DFT results

## Sc<sub>4</sub>GeS<sub>3</sub> in #123
r2SCAN results
cell volume V (Z = 1): 149.0 Å³

## NaPt<sub>2</sub>H<sub>6</sub> in #123
r2SCAN results
cell volume V (Z = 1): 85.23 Å³

## ZrSi<sub>5</sub>C<sub>2</sub>Ge<sub>4</sub> in #6
PET-MAD-S 1.6 (machine-learned potential) results
cell volume V (Z = 1): 204.9 Å³

## barite-type TlO<sub>4</sub>Cl
SevenNet-0 (machine-learned potential) results
remark: doubtful: it relaxed to a cell whose proportions differ from the given one's by over 8%
cell volume V: 439.2 Å³
number of formula units Z: 4